Calculated properties

Compound; Symmetry; Theory; Result
Hf2VS3Se3; P3m1; r²SCAN+rVV10; "unit-cell volume 199.1 Å³; number of formula units Z 1; volume per atom 22.12 Å³"
tetragonal Ni12FeMn3; P4/mmm; SevenNet-l3i5 (machine-learned potential); "unit cell volume 179.4 Å³; number of formula units Z 1"
tetragonal Ag2Mg3; I4/mmm; r²SCAN; "conventional cell volume 188.3 Å³; number of atoms in the cell 10; volume per atom 18.83 Å³"
cubic AuRb2Cl; Fm-3m; r²SCAN; "cell volume V (Z = 4) 528.8 Å³; volume per atom 33.05 Å³"
orthorhombic Al2GaSi2C2N3; Imm2; r²SCAN; volume of the unit cell (Z = 2) 211.4 Å³
tetragonal BeGeAs2; I-42d; PET-OMAD-S (machine-learned potential); "volume of the unit cell 313.7 Å³; number of formula units Z 4"
hexagonal RuCrP; P-62m; r²SCAN; "conventional cell volume 119.2 Å³; number of atoms in the cell 9"
monoclinic BiSb3Se6; P2_1/m; HSE; cell volume (20 atoms) 592.3 Å³
monoclinic ZrHfCl8; C2; r²SCAN+rVV10; "unit cell volume 508.2 Å³; number of formula units Z 2"
SnGe8C7; P3m1; GFN1-xTB (tight binding); unit cell volume (Z = 1) 236.4 Å³
trigonal WReS3Se; P3m1; PBE+D3(BJ); volume of the unit cell (6 atoms) 108.1 Å³
w-boron nitride; -; GGA-PBE; "cell volume V 24.08 Å³; number of formula units Z 2; volume per atom 6.019 Å³"